{"formula": "KAgCl3", "sg": "No. 14", "xc": "HSEsol", "total spin moment per formula unit [μB]": 0.00}
{"formula": "MnNbP2", "sg": "No. 164", "xc": "r2SCAN", "remark": "another spin order may be lower", "total spin moment per formula unit [μB]": 2.46}
{"formula": "LuScMg4Rh4", "sg": "No. 65", "xc": "r2SCAN", "total spin moment per formula unit [μB]": 0.00}
{"formula": "Sr2HfO4", "sg": "No. 138", "xc": "r2SCAN", "total spin moment per formula unit [μB]": 0.00}
{"formula": "Ba3YIn4", "sg": "P4/mmm", "xc": "r2SCAN", "total spin moment per formula unit [μB]": 0.00}
{"formula": "Nb3C2S2", "sg": "No. 164", "xc": "r2SCAN", "total spin moment per formula unit [μB]": 0.00}
{"formula": "OsZn15Sn16As24N8", "sg": "P1", "xc": "r2SCAN", "total spin moment per formula unit [μB]": 0.00}
{"formula": "Ba20Ca20Mg18Al3P39", "sg": "No. 8", "xc": "LAK", "total spin moment per formula unit [μB]": 0.00}